Calculated properties

## Tl2MoCl2F4 (C2/m)
r²SCAN+U results
calculated bandgap energy: 2.11 eV

## YSbBr6 (C2)
hybrid DFT (HSE06) results
calculated bandgap energy: 3.76 eV

## Ba3YScS6(01-12) surface (R-3c), top layer half a plane of BaY, then S, from the bulk band edges
hybrid DFT (HSE06) results
CBM depth below vacuum: 0.99 eV

## anglesite (lead sulfate), (1 0 1) face, top layer Pb, then 2 O
DFT (r2SCAN) results
displacement of surface lead atoms away from the middle of the slab: -0.37 angstrom

## LaCd2ZnP3 (P63/mmc), temperature: 300
Boltzmann equation in PET-MAD, on a structure that the potential relaxed and DFT didn't results
relative weight of the Wigner coherence term in κ_lat at 300 K (BTE with an ML interatomic potential): 2.65 %
4ph share of the total scattering rate of heat-carrying phonons at 300 K (phonon BTE with an ML potential): 8.9 %
thermal-conductivity-weighted median phonon mean free path at 300 K from the BTE with a machine-learning interatomic potential: 27.5 nm
MLIP lattice thermal conductivity in the a direction at 300 K from the phonon BTE: 6.04 W/mK
lattice contribution to the thermal conductivity along b at 300 K (Boltzmann transport, ML interatomic potential): 6.13 W/mK
c-axis κ_lat at 300 K from Boltzmann transport with a machine-learned force field: 1.71 W/mK

## C2F3N (P2_1/c), at 1.5 GPa
B3LYP+SOC results
calculated minimum direct energy gap: 8.861 eV

## CrFePd5Pt (Amm2)
MS-PBEl results
remark: doubtful: it includes the strain energy of another functional's geometry
ΔE_f: -0.18 eV/atom

## Ge2Sb2Se5 (P-3m1), holes
HSE06 + spin-orbit coupling results
thermopower at 300 K for a doping level of 1e+18 cm⁻³: 13 μV K⁻¹
thermopower at 300 K for a doping level of 1e+19 cm⁻³: 37 μV K⁻¹
thermopower at 300 K for a doping level of 1e+20 cm⁻³: 76 μV K⁻¹
thermopower at 300 K for a doping level of 1e+21 cm⁻³: 12 μV K⁻¹

## TlCaZrF7 (Cmcm)
r²SCAN + spin-orbit coupling results
valence-band spin splitting Δ_v: 0.00 meV
valence-band spin-splitting constant: 0.00 eV Å
spin splitting Δ_CB: 0.00 meV
conduction band spin splitting parameter α_c: 0.00 eV Å

## baddeleyite-type hafnium oxide, nearest-neighbor S_O–Ta_Hf pair
hybrid DFT (HSE06) results
remark: S_O–Ta_Hf(+5) may not be converged; the host may rearrange around S_O–Ta_Hf(+5); a level of S_O–Ta_Hf may be missing
defect magnetic moment μ in the q = +5 state: 0 Bohr magnetons

## In2GaAlAs4 (I-42m)
DFT (PBEsol) results
softest optical mode frequency at q = 0 (negative if unstable): 61.77 cm^-1
isotropic average of the lattice thermal conductivity tensor at 300 K: 16.23 W/mK
κ_lat ⊥ c at 300 K: 17.05 W/mK
κ_ph ∥ c at 300 K: 14.59 W/mK
average κ_L at 300 K (isotopically pure): 16.28 W/mK

## Sc5Si3 (P63/mcm), neutral Si vacancy, Si-rich
DFT (r2SCAN) results
formation enthalpy: 3.18 eV

## RuCd2H6 (Fm-3m)
hybrid DFT (HSE06) results
calculated minimum direct band gap: 4.18 eV
calculated band-gap energy (incl. SOC): 3.87 eV

## Sc2SiBSe(11-20) surface (P6_3/mmc)
DFT (r2SCAN) results
surface energy per unit area: 1.24 J/m²

## Ca2Sc2Si2O (I4/mmm)
r²SCAN + spin-orbit coupling results
remark: The undoped crystal's own electrons and holes change the coefficient by 10 μV/K or more up to 10²⁰ per cm³ at 300 K, up to 10²⁰ at 600 K and up to 10²¹ at 900 K, and the second set's often at heavier doping and lower temperature too. Those values, of which some even have their sign reversed, hang on the overlap, and on giving electrons and holes the same relaxation time. r2SCAN can close a real gap
ratio of electrical conductivity to relaxation time at 300 K without doping: 34 ×10¹⁸ per Ω m s
ratio of electrical conductivity to relaxation time at 600 K without doping: 37 ×10¹⁸ per Ω m s
ratio of electrical conductivity to relaxation time at 900 K without doping: 41 ×10¹⁸ per Ω m s

## C6H5Cl2NO (P2_1/c)
r²SCAN+rVV10 results
magnitude of the N quadrupole coupling constant: 0.925 MHz
highest N NQR frequency: 0.735 MHz

## VNiPt (Pmmm)
DFT (r2SCAN) results
second-order elastic constant C12: 202 GPa
second-order elastic constant C13: 119 GPa
second-order elastic constant C22: 324 GPa
second-order elastic constant C23: 212 GPa
second-order elastic constant C33: 422 GPa

## Pd5Cu (C2/m)
DFT (r2SCAN) results
MFA critical temperature T_c: 240 K
paramagnetic Curie–Weiss temperature: 239 K
magnon bandwidth: 612 meV

## Sn4SSe2Te (C2/m)
r²SCAN+SOC results
volume per atom: 27.7 Å³/atom

## PuHfH4 (P4/mmm)
DFT (r2SCAN) results
magnetic moment: 0.00 Bohr magnetons per atom

## SrMnSbF (P4/nmm)
DFT (r2SCAN) results
average Sr Bader charge: 1.61 e
average Mn Bader charge: 0.65 e
average Sb Bader charge: -1.38 e
average F Bader charge: -0.88 e

## Sr2Ag2CoO2S2 (I4/mmm)
DFT (PBEsol) results
ΔE_f: -1.34 eV/atom

## Nb3Cr3N (Fd-3m), (110) surface, ending in half a plane of Cr over Nb2Cr3N
DFT (r2SCAN) results
work function Φ: 3.86 eV

## alpha-Sr2V2O7 (P-1)
r²SCAN shifted to the HSE06 gap results
refractive index at 589 nm at 38° to the c axis: 1.95
refractive index for 589 nm light polarised at an angle of 45° to the a-axis: 1.98
refractive index for 589 nm light polarised at an angle of 51° to the a-axis: 2.01